Calculations on the La-Cu-Ga compound LaCu2Ga (space group P6_3/mmc) with r2SCAN yield an average Bader charge of La of 1.41 e, an average Bader charge of Cu of -0.54 e and an average Bader charge of Ga of -0.34 e.
Calculations on CsBa2I5 (space group Immm) with r2SCAN+rVV10 yield an average Bader charge of Cs of 0.86 e, an average Bader charge of Ba of 1.49 e and an average Bader charge of I of -0.77 e.
Calculations on the Pt-In-Bi compound Pt2InBi (space group P-6m2) with r2SCAN yield an average Bader charge of Pt of -0.81 e, an average Bader charge of In of 0.88 e and an average Bader charge of Bi of 0.73 e.
Calculations on Rb3VS4 (space group Pnma) with r2SCAN+rVV10 yield an average Bader charge of Rb of 0.82 e, an average Bader charge of V of 1.62 e and an average Bader charge of S of -1.02 e.
Calculations on La8Co2Pt3 (space group C2/m) with r2SCAN yield an average Bader charge of La of 1.05 e, an average Bader charge of Co of -1.56 e and an average Bader charge of Pt of -1.75 e.
Calculations on NaCr2PaO8 (sodium chromium protactinium oxide) (space group I-4m2) with r2SCAN yield an average Bader charge of Na of 0.90 e, an average Bader charge of Cr of 2.11 e, an average Bader charge of Pa of 3.02 e and an average Bader charge of O of -1.02 e.
With r2SCAN+rVV10, we obtain for C30H44S4 (space group P-1) an average Bader charge of C of -0.03 e, an average Bader charge of H of 0.00 e and an average Bader charge of S of 0.27 e.
Calculations on CaAuO2 (calcium gold oxide) (space group C2/m) with r2SCAN yield an average Bader charge of Ca of 1.60 e, an average Bader charge of Au of 0.70 e and an average Bader charge of O of -1.15 e.